r2SCAN+rVV10 run on Bi2SbSe5 (space group P2/m) finished: conventional cell volume (Z = 4) = 933.4 Å³
r²SCAN run on cubic Cu₃Fe₄ThO₁₂ (space group Im-3) finished: conventional cell volume (Z = 2) = 402.0 Å³
CHGNet 0.3.0 (machine-learned potential) run on TaNb4VN6 (space group P-6) finished: conventional cell volume = 135.9 Å³, number of atoms in the cell = 12
HSE12 run on orthorhombic Co₄PtNi (space group Pmm2) (remark: doubtful: the cell isn't fully relaxed) finished: conventional cell volume = 76.97 Å³, number of formula units Z = 1, volume per atom = 12.83 Å³
GGA-PBE run on trigonal ordered InP₀.₇₅As₀.₂₅ (space group P3m1) finished: conventional cell volume (8 atoms) = 219.0 Å³
GGA-PBEsol run on trigonal KAgSiF₆ (space group P312) finished: conventional cell volume = 144.8 Å³, number of formula units Z = 1, volume per atom = 16.09 Å³
r²SCAN run on SrAl2O4 (space group P21) finished: conventional cell volume (28 atoms) = 383.6 Å³, volume per atom = 13.70 Å³
r²SCAN run on tetragonal KCu₂Si₂ (space group I4/mmm) finished: conventional cell volume (10 atoms) = 174.7 Å³